Simulation summary

| Crystal | Space group | Theory | Result |
|---|---|---|---|
| TiTaNiPd | P4mm | r2SCAN meta-GGA | energy above hull 49 meV/atom; cohesive energy 5.74 eV/atom; states at Fermi level 0.49 per eV per atom; unenhanced Sommerfeld coefficient 4.64 mJ/(mol K²); density 11 g/cm³; formation energy with spin-orbit coupling -0.397 eV/atom |
| tetragonal CoTaY | P4/nmm, #129 | r2SCAN meta-GGA | energy above hull 45 meV/atom; cohesive energy 5.69 eV/atom; states at Fermi level 0.82 per eV per atom; unenhanced Sommerfeld coefficient 5.76 mJ/(mol K²); density 9.19 g/cm³; formation energy with spin-orbit coupling -0.099 eV/atom |
| tetragonal Co2Hf2Sc | P4/mbm, #127 | r2SCAN meta-GGA | energy above hull 161 meV/atom; cohesive energy 5.41 eV/atom; states at Fermi level 0.93 per eV per atom; unenhanced Sommerfeld coefficient 10.95 mJ/(mol K²); density 10.01 g/cm³; formation energy with spin-orbit coupling -0.178 eV/atom |
| orthorhombic Sb3Te | Cmcm, #63 | r²SCAN+rVV10 | energy above hull 93 meV/atom; cohesive energy 2.68 eV/atom; states at Fermi level 0.48 per eV per atom; unenhanced Sommerfeld coefficient 4.48 mJ/(mol K²); density 6.68 g/cm³; formation energy with spin-orbit coupling 0.036 eV/atom |
| orthorhombic SnAu3Ag | Cmcm, #63 | r2SCAN meta-GGA | energy above hull 60 meV/atom; cohesive energy 3.31 eV/atom; states at Fermi level 0.27 per eV per atom; unenhanced Sommerfeld coefficient 3.20 mJ/(mol K²); density 14.29 g/cm³; formation energy with spin-orbit coupling -0.022 eV/atom |
| orthorhombic V2NbB | Cmcm, #63 | r2SCAN meta-GGA | energy above hull 63 meV/atom; cohesive energy 5.94 eV/atom; states at Fermi level 0.68 per eV per atom; unenhanced Sommerfeld coefficient 6.36 mJ/(mol K²); density 6.82 g/cm³ |
| K5Ti6Te12 | Pm | PBEsol+DMFT at 600 K with a fixed double counting | magnetic ions' share of the states at the poorer edge of the gap by DMFT, taken as 0 if there is no gap or a wide band sets it 0.00 %; electronic heat capacity coefficient by DMFT 117 mJ/(mol K²) |
| tetragonal Sn2AuRhLa | P4/nmm, #129 | r2SCAN meta-GGA | energy above hull 0.0 meV/atom; cohesive energy 4.64 eV/atom; states at Fermi level 0.48 per eV per atom; unenhanced Sommerfeld coefficient 5.65 mJ/(mol K²); density 9.75 g/cm³; formation energy with spin-orbit coupling -0.780 eV/atom |
| orthorhombic Au5Pd6Ge | Immm, #71 | r2SCAN meta-GGA | energy above hull 0.0 meV/atom; cohesive energy 4.02 eV/atom; states at Fermi level 0.25 per eV per atom; unenhanced Sommerfeld coefficient 7.2 mJ/(mol K²); density 14.63 g/cm³; formation energy with spin-orbit coupling -0.220 eV/atom |
| gamma-BaP2O6 | - | r2SCAN meta-GGA | isochoric heat capacity (50 K) 33.3 J/(mol K); isochoric heat capacity (100 K) 69.3 J/(mol K); isochoric heat capacity (200 K) 116.1 J/(mol K); isochoric heat capacity (298 K) 145.8 J/(mol K); isochoric heat capacity (600 K) 191.7 J/(mol K); isochoric heat capacity (1000 K) 210.6 J/(mol K) |
| orthorhombic CHKN2 | P2_12_12_1, #19 | r²SCAN+rVV10 | isochoric heat capacity (50 K) 24.0 J/(mol K); isochoric heat capacity (100 K) 47.5 J/(mol K); isochoric heat capacity (200 K) 66.5 J/(mol K); isochoric heat capacity (298 K) 77.5 J/(mol K); isochoric heat capacity (600 K) 97.0 J/(mol K); isochoric heat capacity (1000 K) 108.5 J/(mol K) |
| rhombohedral Zn3MgCa2 | R-3m, #166 | r2SCAN meta-GGA | energy above hull 51 meV/atom; cohesive energy 1.94 eV/atom; states at Fermi level 0.57 per eV per atom; unenhanced Sommerfeld coefficient 8.10 mJ/(mol K²); density 3.87 g/cm³ |
| trigonal Sn2Nb3HfC2 | P3m1, #156 | r2SCAN meta-GGA | energy above hull 9 meV/atom; cohesive energy 6.49 eV/atom; states at Fermi level 0.51 per eV per atom; unenhanced Sommerfeld coefficient 9.52 mJ/(mol K²); density 9.21 g/cm³; formation energy with spin-orbit coupling -0.567 eV/atom |
| SrZnGa2Si | Imm2 | r2SCAN meta-GGA | energy above hull 29 meV/atom; cohesive energy 3.11 eV/atom; states at Fermi level 0.20 per eV per atom; unenhanced Sommerfeld coefficient 2.40 mJ/(mol K²); density 5.32 g/cm³ |
| Cu2MgTe3 | P21/m | r²SCAN+rVV10 | energy above hull 111 meV/atom; cohesive energy 3.22 eV/atom; states at Fermi level 0.26 per eV per atom; unenhanced Sommerfeld coefficient 3.66 mJ/(mol K²); density 5.98 g/cm³; formation energy with spin-orbit coupling -0.278 eV/atom |
| orthorhombic VLiPO4 | Cmcm, #63 | r²SCAN+U | vibrational entropy (50 K) 2.8 J/(mol K); vibrational entropy (100 K) 18.2 J/(mol K); vibrational entropy (200 K) 60.9 J/(mol K); vibrational entropy (298 K) 101.5 J/(mol K); vibrational entropy (600 K) 196.7 J/(mol K); vibrational entropy (1000 K) 277.9 J/(mol K) |
| hexagonal MoB4 | P6_3/mmc, #194 | PBEsol+DMFT | electronic heat capacity coefficient γ 1.550 mJ/(mol K²) |
| tetragonal Bi3AlHf2 | P-4m2, #115 | r2SCAN meta-GGA | energy above hull 77 meV/atom; cohesive energy 4.04 eV/atom; states at Fermi level 0.40 per eV per atom; unenhanced Sommerfeld coefficient 5.58 mJ/(mol K²); density 11.59 g/cm³; formation energy with spin-orbit coupling -0.165 eV/atom |
| Mn8Co | I4/mmm | r2SCAN meta-GGA | energy above hull 34 meV/atom; cohesive energy 3.44 eV/atom; states at Fermi level 0.73 per eV per atom; unenhanced Sommerfeld coefficient 15.48 mJ/(mol K²); density 6.54 g/cm³ |
| wurtzite-derived Mg2SbN3 | Cmc2_1, #36 | r2SCAN meta-GGA | vibrational entropy (50 K) 4.2 J/(mol K); vibrational entropy (100 K) 19.2 J/(mol K); vibrational entropy (200 K) 58.8 J/(mol K); vibrational entropy (298 K) 96.6 J/(mol K); vibrational entropy (600 K) 183.6 J/(mol K); vibrational entropy (1000 K) 255.6 J/(mol K) |
| hexagonal SnMnTi | P6_3/mmc, #194 | r2SCAN meta-GGA | energy above hull 0.0 meV/atom; cohesive energy 4.01 eV/atom; states at Fermi level 0.59 per eV per atom; unenhanced Sommerfeld coefficient 4.20 mJ/(mol K²); density 6.96 g/cm³; formation energy with spin-orbit coupling -0.289 eV/atom |
| tetragonal FeMnNbTi | P4mm, #99 | r2SCAN meta-GGA | cohesive energy 4.83 eV/atom; states at Fermi level 0.31 per eV per atom; unenhanced Sommerfeld coefficient 2.96 mJ/(mol K²); density 7.65 g/cm³ |
| tetragonal CoTa2 | I4/mcm, #140 | PBEsol+DMFT | electronic heat capacity coefficient γ 5.871 mJ/(mol K²) |
| tetragonal Ga2Sc5Si | I4/mcm, #140 | r2SCAN meta-GGA | energy above hull 49 meV/atom; cohesive energy 4.44 eV/atom; states at Fermi level 0.81 per eV per atom; unenhanced Sommerfeld coefficient 15.28 mJ/(mol K²); density 4.01 g/cm³ |